{"compound": "ThPtSi", "space_group": "I4_1md", "method": "r2SCAN", "bare intraband plasma frequency ħω_p [eV]": 3.05, "minimum unscreened ħω_p over polarizations [eV]": 2.18, "lowest-energy plasmon [eV]": 14.96, "solar absorptivity of the opaque material [%]": 51, "daylight transmittance of a 10 nm film [%]": 31, "hyperbolic spectral bandwidth Δ(ħω) [eV]": 0.00}
{"compound": "CuAg2Au6", "space_group": "C2/m", "method": "r2SCAN", "bare intraband plasma frequency ħω_p [eV]": 7.75, "minimum unscreened ħω_p over polarizations [eV]": 7.02, "LSPR quality factor −ε′/ε″ (λ = 633 nm)": 3.1, "solar absorptivity of the opaque material [%]": 20, "daylight transmittance of a 10 nm film [%]": 53, "hyperbolic spectral bandwidth Δ(ħω) [eV]": 0.00}
{"compound": "Mg3Ag3Au2", "space_group": "Pmmm", "method": "r2SCAN", "bare intraband plasma frequency ħω_p [eV]": 7.81, "minimum unscreened ħω_p over polarizations [eV]": 7.69, "lowest-energy plasmon [eV]": 7.59, "LSPR quality factor −ε′/ε″ (λ = 633 nm)": 2.9, "solar absorptivity of the opaque material [%]": 14, "daylight transmittance of a 10 nm film [%]": 36}
{"compound": "Sc3Pt2Si3", "space_group": "Cmcm", "method": "r2SCAN", "bare intraband plasma frequency ħω_p [eV]": 2.77, "minimum unscreened ħω_p over polarizations [eV]": 2.12, "lowest-energy plasmon [eV]": 16.84, "solar absorptivity of the opaque material [%]": 49, "daylight transmittance of a 10 nm film [%]": 28, "hyperbolic spectral bandwidth Δ(ħω) [eV]": 0.00}
{"compound": "Rb3LiTl2F9", "space_group": "P-3m1", "method": "r2SCAN", "bare intraband plasma frequency ħω_p [eV]": 1.83, "minimum unscreened ħω_p over polarizations [eV]": 0.60, "lowest-energy plasmon [eV]": 1.44, "interband threshold energy E_ib [eV]": 4.72, "width Δ(ħω) of the transparency band above the plasmon [eV]": 3.28, "solar absorptivity of the opaque material [%]": 79}
{"compound": "CaYGa3", "space_group": "Cmcm", "method": "r2SCAN", "bare intraband plasma frequency ħω_p [eV]": 2.66, "minimum unscreened ħω_p over polarizations [eV]": 1.88, "lowest-energy plasmon [eV]": 13.43, "solar absorptivity of the opaque material [%]": 51, "daylight transmittance of a 10 nm film [%]": 32, "hyperbolic spectral bandwidth Δ(ħω) [eV]": 0.00}
{"compound": "Ca3Pd2Au", "space_group": "P4/mmm", "method": "r2SCAN", "bare intraband plasma frequency ħω_p [eV]": 5.07, "minimum unscreened ħω_p over polarizations [eV]": 4.83, "lowest-energy plasmon [eV]": 10.56, "LSPR quality factor −ε′/ε″ (λ = 633 nm)": 1.5, "solar absorptivity of the opaque material [%]": 31, "daylight transmittance of a 10 nm film [%]": 49}
{"compound": "Zr3SiN", "space_group": "Cmcm", "method": "r2SCAN", "bare intraband plasma frequency ħω_p [eV]": 3.32, "minimum unscreened ħω_p over polarizations [eV]": 2.32, "lowest-energy plasmon [eV]": 17.07, "solar absorptivity of the opaque material [%]": 47, "daylight transmittance of a 10 nm film [%]": 29, "hyperbolic spectral bandwidth Δ(ħω) [eV]": 0.00}
{"compound": "La2NiPdSi4", "space_group": "Amm2", "method": "r2SCAN", "bare intraband plasma frequency ħω_p [eV]": 4.23, "minimum unscreened ħω_p over polarizations [eV]": 3.16, "lowest-energy plasmon [eV]": 15.17, "solar absorptivity of the opaque material [%]": 46, "daylight transmittance of a 10 nm film [%]": 30, "hyperbolic spectral bandwidth Δ(ħω) [eV]": 0.00}
{"compound": "Ti3C2", "space_group": "Fddd", "method": "r2SCAN", "bare intraband plasma frequency ħω_p [eV]": 2.58, "minimum unscreened ħω_p over polarizations [eV]": 2.25, "lowest-energy plasmon [eV]": 18.71, "solar absorptivity of the opaque material [%]": 50, "daylight transmittance of a 10 nm film [%]": 33, "hyperbolic spectral bandwidth Δ(ħω) [eV]": 0.00}
{"compound": "Sr2PdGe3", "space_group": "Fmmm", "method": "r2SCAN", "bare intraband plasma frequency ħω_p [eV]": 3.08, "minimum unscreened ħω_p over polarizations [eV]": 1.87, "lowest-energy plasmon [eV]": 12.66, "solar absorptivity of the opaque material [%]": 56, "daylight transmittance of a 10 nm film [%]": 36, "hyperbolic spectral bandwidth Δ(ħω) [eV]": 0.12}
{"compound": "ScZrFeIr", "space_group": "F-43m", "method": "r2SCAN", "bare intraband plasma frequency ħω_p [eV]": 3.85, "lowest-energy plasmon [eV]": 13.07, "solar absorptivity of the opaque material [%]": 45, "daylight transmittance of a 10 nm film [%]": 22, "mean imaginary part of the interband dielectric function from 800 to 2500 nm": 33}
{"compound": "La2Ru2Ir3B4", "space_group": "Fmmm", "method": "r2SCAN", "bare intraband plasma frequency ħω_p [eV]": 3.09, "minimum unscreened ħω_p over polarizations [eV]": 2.67, "lowest-energy plasmon [eV]": 14.53, "solar absorptivity of the opaque material [%]": 49, "daylight transmittance of a 10 nm film [%]": 24, "hyperbolic spectral bandwidth Δ(ħω) [eV]": 0.00}
{"compound": "TiCuAuIn", "space_group": "F-43m", "method": "r2SCAN", "bare intraband plasma frequency ħω_p [eV]": 3.76, "lowest-energy plasmon [eV]": 12.66, "solar absorptivity of the opaque material [%]": 51, "daylight transmittance of a 10 nm film [%]": 34, "mean imaginary part of the interband dielectric function from 800 to 2500 nm": 24}
{"compound": "BaGa", "space_group": "R-3m", "method": "r2SCAN+rVV10", "bare intraband plasma frequency ħω_p [eV]": 1.66, "minimum unscreened ħω_p over polarizations [eV]": 1.50, "lowest-energy plasmon [eV]": 9.29, "LSPR quality factor −ε′/ε″ (λ = 633 nm)": 0.06, "solar absorptivity of the opaque material [%]": 53, "daylight transmittance of a 10 nm film [%]": 38}
{"compound": "NbMn4Zn", "space_group": "F-43m", "method": "r2SCAN", "bare intraband plasma frequency ħω_p [eV]": 2.43, "lowest-energy plasmon [eV]": 16.20, "LSPR quality factor −ε′/ε″ (λ = 633 nm)": 0.16, "solar absorptivity of the opaque material [%]": 37, "daylight transmittance of a 10 nm film [%]": 15, "mean imaginary part of the interband dielectric function from 800 to 2500 nm": 55}
{"compound": "BaMg3Rh2", "space_group": "Cmcm", "method": "r2SCAN", "bare intraband plasma frequency ħω_p [eV]": 2.90, "minimum unscreened ħω_p over polarizations [eV]": 2.55, "lowest-energy plasmon [eV]": 9.39, "LSPR quality factor −ε′/ε″ (λ = 633 nm)": 0.32, "solar absorptivity of the opaque material [%]": 41, "daylight transmittance of a 10 nm film [%]": 30}
{"compound": "Sc4CTe2Se", "space_group": "P2/m", "method": "r2SCAN", "bare intraband plasma frequency ħω_p [eV]": 2.45, "minimum unscreened ħω_p over polarizations [eV]": 1.72, "lowest-energy plasmon [eV]": 17.47, "solar absorptivity of the opaque material [%]": 63, "daylight transmittance of a 10 nm film [%]": 47, "hyperbolic spectral bandwidth Δ(ħω) [eV]": 0.00}
{"compound": "Ni8GeP2", "space_group": "Immm", "method": "r2SCAN", "bare intraband plasma frequency ħω_p [eV]": 3.30, "minimum unscreened ħω_p over polarizations [eV]": 2.80, "lowest-energy plasmon [eV]": 20.14, "LSPR quality factor −ε′/ε″ (λ = 633 nm)": 0.38, "solar absorptivity of the opaque material [%]": 39, "daylight transmittance of a 10 nm film [%]": 29}
{"compound": "ErZnIn", "space_group": "P6_3/mmc", "method": "r2SCAN", "bare intraband plasma frequency ħω_p [eV]": 4.30, "minimum unscreened ħω_p over polarizations [eV]": 3.56, "lowest-energy plasmon [eV]": 13.01, "LSPR quality factor −ε′/ε″ (λ = 633 nm)": 0.20, "solar absorptivity of the opaque material [%]": 44, "daylight transmittance of a 10 nm film [%]": 37}
{"compound": "Sc2TiAl9", "space_group": "P4/mmm", "method": "r2SCAN", "bare intraband plasma frequency ħω_p [eV]": 5.12, "minimum unscreened ħω_p over polarizations [eV]": 5.06, "lowest-energy plasmon [eV]": 15.91, "solar absorptivity of the opaque material [%]": 41, "daylight transmittance of a 10 nm film [%]": 16, "hyperbolic spectral bandwidth Δ(ħω) [eV]": 0.00}
{"compound": "Cs2Au2Cd3", "space_group": "C2/m", "method": "r2SCAN", "bare intraband plasma frequency ħω_p [eV]": 3.72, "minimum unscreened ħω_p over polarizations [eV]": 1.74, "lowest-energy plasmon [eV]": 6.28, "LSPR quality factor −ε′/ε″ (λ = 633 nm)": 1.0, "solar absorptivity of the opaque material [%]": 41, "daylight transmittance of a 10 nm film [%]": 49}
{"compound": "LuPt2Si2", "space_group": "P4/nmm", "method": "r2SCAN", "bare intraband plasma frequency ħω_p [eV]": 5.10, "minimum unscreened ħω_p over polarizations [eV]": 4.44, "lowest-energy plasmon [eV]": 19.13, "LSPR quality factor −ε′/ε″ (λ = 633 nm)": 0.15, "solar absorptivity of the opaque material [%]": 44, "daylight transmittance of a 10 nm film [%]": 39}
{"compound": "CaSnP", "space_group": "P4/nmm", "method": "r2SCAN+rVV10", "bare intraband plasma frequency ħω_p [eV]": 4.49, "minimum unscreened ħω_p over polarizations [eV]": 1.85, "lowest-energy plasmon [eV]": 1.76, "width Δ(ħω) of the transparency band above the plasmon [eV]": 0.00, "solar absorptivity of the opaque material [%]": 53, "daylight transmittance of a 10 nm film [%]": 44}